Simulation summary

Compound  Space group  Method  Energy above the convex hull [meV/atom]  E_coh per atom [eV atom⁻¹]  DOS(E_F) [per eV per atom]  Bare linear specific-heat coefficient γ_b [mJ/(mol K²)]  Mass density [g/cm3]  E_form (SOC) [eV atom⁻¹]
ScPt2Zn4  P4_2/mnm  r2SCAN meta-GGA  65  3.66  0.38  6.23  10.38  -0.606